Calculated properties

crystal & space group & functional & remark & result \\
\hline
cubic perovskite BaTiO$_3$ & - & DFT-PBE & - & volume of the unit cell (Z = 1) 65.69 Å³ \\
Fe$_4$O$_5$ & Cmcm & LAK & - & cell volume 363.2 Å³; number of formula units Z 4 \\
La$_4$CoSn$_8$ & Pmm2 & DFT (r2SCAN) & - & cell volume 368.6 Å³; number of formula units Z 1 \\
BSb & F$\bar{4}$3m & PET-MAD-S 1.6 (machine-learned potential) & - & unit cell volume 144.4 Å³; number of atoms in the cell 8 \\
Cd3Hg2SSe4 & R3m & DFT (r2SCAN) & - & volume of the unit cell (hexagonal axes) 852.1 Å³; number of formula units Z 3; volume per atom 28.40 Å³ \\
Li$_3$Ga$_2$Nb$_4$O$_8$ & P$\bar{3}$m1 & DFT (r2SCAN) & - & cell volume V 182.9 Å³; number of atoms in the cell 17; volume per atom 10.76 Å³ \\
gamma′-TaCo$_3$ & - & EAM (force field) & - & unit-cell volume 49.33 Å³; number of atoms in the cell 4 \\
Ga$_3$BP$_4$ & Amm2 & DFT (r2SCAN) & - & cell volume (16 atoms) 303.2 Å³ \\
Sc$_5$Cu$_2$Sb & I4/mcm & DFT (r2SCAN) & - & cell volume 654.7 Å³; number of formula units Z 4 \\
TiMnFeGe & F$\bar{4}$3m & DFT (r2SCAN) & - & unit cell volume 218.6 Å³; number of atoms in the cell 16 \\
L12 LuAl3 & Pm-3m & PW91 & - & volume of the conventional unit cell (Z = 1) 73.70 Å³ \\
Ca$_5$OSe$_4$ & I4/mmm & PBE+D3 & - & conventional cell volume 480.7 Å³; number of formula units Z 2; volume per atom 24.04 Å³ \\
Ge$_6$Si$_3$C & I$\bar{4}$m2 & GFN1-xTB (tight binding) & - & conventional cell volume 422.4 Å³; number of atoms in the cell 20 \\
TaMo$_3$ & Cmcm & r²SCAN+SOC & - & conventional cell volume (16 atoms) 258.1 Å³ \\
CoSe & Fm$\bar{3}$m & DFT-PBEsol & - & volume of the conventional unit cell (8 atoms) 113.7 Å³; volume per atom 14.21 Å³ \\
NiPt$_3$S$_4$ & Fmmm & PET-OMat-S (machine-learned potential) & - & cell volume V (32 atoms) 582.3 Å³; volume per atom 18.20 Å³ \\
Mg$_2$Be$_9$Si$_2$ & I4/mcm & DFT (r2SCAN) & - & unit cell volume (Z = 8) 1108 Å³; volume per atom 10.65 Å³ \\
MgAl$_2$PbO$_6$ & P4/mmm & DFT-PBE & - & unit-cell volume (Z = 1) 106.4 Å³ \\
SiO2 & P6222 & AM05 & - & conventional cell volume 124.6 Å³; number of formula units Z 3; volume per atom 13.85 Å³ \\
orthorhombic SiS2 & Ibam & DFT (r2SCAN) & - & unit-cell volume (Z = 4) 318.5 Å³ \\
Ti$_3$Cr$_3$S & Cm & DFT (LDA) & - & volume of the unit cell (Z = 2) 184.2 Å³ \\
NaP & P212121 & r²SCAN+rVV10 & - & unit cell volume 331.7 Å³; number of formula units Z 8 \\
BaAgGe$_3$ & Fmm2 & optB88-vdW & - & conventional cell volume (Z = 4) 495.0 Å³ \\
Li$_3$MoO$_3$F$_3$ & R3 & hybrid DFT (HSE06) & - & conventional cell volume (hexagonal axes, 30 atoms) 308.7 Å³; volume per atom 10.29 Å³ \\
GeSe$_2$ & Ibam & optB88-vdW & - & unit-cell volume (Z = 4) 352.9 Å³ \\
AuIn$_2$Ag$_2$Sb & R$\bar{3}$m & DFT (r2SCAN) & - & unit cell volume (hexagonal axes, Z = 3) 426.6 Å³ \\
Hg$_2$Mg$_3$Zn$_3$S$_4$Se$_4$ & P1 & DFT-PBE & - & volume of the conventional unit cell 393.4 Å³; number of atoms in the cell 16 \\
In$_5$SbAs$_4$ & Imm2 & DFT (r2SCAN) & - & cell volume V 595.4 Å³; number of formula units Z 2 \\
Heusler YAg$_2$In & - & DFT (r2SCAN) & - & conventional cell volume (Z = 4) 336.0 Å³; volume per atom 21.00 Å³ \\
CSi2 & Imm2 & PET-MAD-S 1.6 (machine-learned potential) & - & cell volume V 153.3 Å³; number of atoms in the cell 12; volume per atom 12.77 Å³ \\
RbTbSe$_2$ & R$\bar{3}$m & PBE0 & - & volume of the unit cell (hexagonal axes, Z = 3) 370.3 Å³ \\
ZrS2 & P63/mmc & GFN1-xTB (tight binding) & doubtful: it relaxed to a cell whose proportions differ from the given one's by over 8% & cell volume 127.0 Å³; number of atoms in the cell 6; volume per atom 21.17 Å³ \\